## wurtzite SnC
DFT-LDA results
unit cell volume (4 atoms): 61.69 Å³

## Mg$_{2}$CdHgTe$_{4}$ [Cm]
PET-OMat-S (machine-learned potential) results
unit cell volume: 568.3 Å³
number of atoms in the cell: 16
volume per atom: 35.52 Å³

## Na$_{2}$AgIn$_{3}$S$_{6}$ [C2/m]
r2SCAN+D4 results
unit cell volume (Z = 2): 487.0 Å³

## Mn$_{3}$O$_{5}$ [C2/c]
r2SCAN+U results
unit cell volume (32 atoms): 327.4 Å³

## Hf$_{2}$TiN [P6$_{3}$/mmc]
OFR2 results
unit cell volume: 127.0 Å³
number of atoms in the cell: 8
volume per atom: 15.87 Å³

## FeCoSeTe [Pmm2]
rev-vdW-DF2 results
unit cell volume (Z = 1): 78.22 Å³
volume per atom: 19.56 Å³

## AuCu3O2 [P2]
LDA+U results
unit cell volume (12 atoms): 158.2 Å³

## Fe2Pd8Au [C2/m]
EAM (force field) results
unit cell volume (22 atoms): 316.4 Å³

## NbCo [Pnma]
r2SCAN+rVV10 results
unit cell volume (Z = 4): 112.3 Å³

## KCu$_{3}$S$_{2}$ [R-3m]
r²SCAN results
unit cell volume (hexagonal axes): 345.8 Å³
number of atoms in the cell: 18

## Ca2NiMoO6 [P4/mmm]
r2SCAN+U results
unit cell volume (10 atoms): 117.7 Å³
volume per atom: 11.77 Å³

## argyrodite Li$_{6}$PO$_{5}$Cl
HSE results
unit cell volume (52 atoms): 553.8 Å³

## SnSe$_{2}$O$_{6}$ [P2$_{1}$/c]
HSE results
unit cell volume: 276.9 Å³
number of formula units Z: 2

## PbTa4C4Sn [P3m1]
r²SCAN results
unit cell volume (Z = 1): 167.1 Å³
volume per atom: 16.71 Å³

## Cu2ScAlS4 [I-42m]
HSE results
unit cell volume: 318.1 Å³
number of atoms in the cell: 16

## CaMgS$_{2}$ [P4/mmm]
GGA-PBEsol results
unit cell volume (4 atoms): 80.31 Å³

## Li12WMo5O24 [P1]
HSE results
unit cell volume (42 atoms): 570.8 Å³

## Mg2HfGeO6 [R3]
GGA-PBE results
unit cell volume (hexagonal axes): 327.5 Å³
number of atoms in the cell: 30

## Pt4PbBi2Sb [Pmm2]
GGA-PBE results
unit cell volume: 184.0 Å³
number of atoms in the cell: 8

## In(SH)S [Pmn2$_{1}$]
GGA-PBEsol results
unit cell volume (8 atoms): 145.0 Å³

## TiFeRhSi [F-43m]
r²SCAN results
unit cell volume (Z = 4): 204.5 Å³

## SrIn$_{2}$Si$_{2}$O$_{8}$ [P2$_{1}$/c]
r²SCAN results
unit cell volume (52 atoms): 783.1 Å³

## GaBiCl6 [P312]
SevenNet-0+D3(BJ) (machine-learned potential) results
unit cell volume: 225.0 Å³
number of atoms in the cell: 8

## Si$_{3}$C [R3m]
Tersoff (force field) results
unit cell volume (hexagonal axes): 173.1 Å³
number of atoms in the cell: 12
volume per atom: 14.43 Å³

## YZn$_{5}$ [P6/mmm]
r2SCAN+rVV10 results
unit cell volume (6 atoms): 97.92 Å³

## NaHf$_{2}$RuO$_{7}$ [Cmcm]
r²SCAN results
unit cell volume (Z = 4): 514.4 Å³

## NiAs-type MgTe
GGA-PBEsol results
unit cell volume: 103.1 Å³
number of formula units Z: 2

## V3Cr [P4/mmm]
HISS results
unit cell volume (Z = 1): 49.77 Å³

## rock-salt NbN
SevenNet-l3i5 (machine-learned potential) results
unit cell volume (8 atoms): 88.29 Å³
volume per atom: 11.04 Å³

## V5Si [Cmmm]
MACE-MPA-0 (machine-learned potential) results
unit cell volume (Z = 2): 155.2 Å³

## CuMg$_{2}$V$_{2}$O$_{8}$ [P2$_{1}$/c]
r2SCAN+U+rVV10 results
unit cell volume: 284.4 Å³
number of atoms in the cell: 26

## YNi$_{2}$GeSb [I4mm]
vdW-DF3-opt1 results
unit cell volume (Z = 2): 173.8 Å³